the V-Cu compound V<sub>3</sub>Cu<sub>5</sub> [Amm2, No. 38] was studied in r2SCAN (remark: doubtful), where its E<sub>form</sub> equals 0.14 eV atom⁻¹.

Within PET-OMAD-S (machine-learned potential), the sodium rhodium boride NaRh<sub>3</sub>B [P6/mmm, No. 191] is found to have an E<sub>form</sub> of -0.06 eV atom⁻¹.

Within r2SCAN, Ba<sub>2</sub>LaSbO<sub>6</sub> [C2/m, No. 12] is found to have an E<sub>form</sub> of -2.86 eV atom⁻¹.

Within r2SCAN+U, Na2CuPd2O6 [C2/m] is found to have an E<sub>form</sub> of -1.06 eV atom⁻¹.

The random-alloy phase of Ba<sub>2</sub>Y<sub>0.25</sub>Tm<sub>0.75</sub>RuO<sub>6</sub> [Fm-3m, No. 225] was studied in r2SCAN, where its E<sub>form</sub> equals -2.79 eV atom⁻¹.

the Rh-Hf-Ga compound Rh<sub>2</sub>HfGa [Fm-3m, No. 225] was studied in r2SCAN, where its E<sub>form</sub> equals -0.94 eV atom⁻¹.

Within vdW-DF-C09, InGaB<sub>2</sub>P<sub>4</sub> [Amm2, No. 38] (remark: doubtful: it includes the strain energy of another functional's geometry) is found to have an E<sub>form</sub> of -0.05 eV atom⁻¹.

Within r2SCAN, the Hf-Co-Ga compound HfCo<sub>4</sub>Ga<sub>3</sub> [P4/mmm, No. 123] is found to have an E<sub>form</sub> of -0.30 eV atom⁻¹.